With r2SCAN meta-GGA, we obtain for Sc4Ru3Ir (I4/mmm) a mean Bader effective charge Q_B of Sc of 1.52 e, a mean Bader effective charge Q_B of Ru of -1.39 e and a mean Bader effective charge Q_B of Ir of -1.89 e.
Calculations on RhPd12Cu3 (P4/mmm) with r2SCAN meta-GGA yield a mean Bader effective charge Q_B of Rh of 0.14 e, a mean Bader effective charge Q_B of Pd of -0.09 e and a mean Bader effective charge Q_B of Cu of 0.30 e.
Calculations on Cs2CuICl6 (I4/mmm) with r2SCAN+rVV10 yield a mean Bader effective charge Q_B of Cs of 0.90 e, a mean Bader effective charge Q_B of Cu of 0.96 e, a mean Bader effective charge Q_B of I of 0.59 e and a mean Bader effective charge Q_B of Cl of -0.56 e.
With r2SCAN meta-GGA, we obtain for Cs2Rb2P2O7 (C2/m) a mean Bader effective charge Q_B of Cs of 0.88 e, a mean Bader effective charge Q_B of Rb of 0.89 e, a mean Bader effective charge Q_B of P of 3.84 e and a mean Bader effective charge Q_B of O of -1.60 e.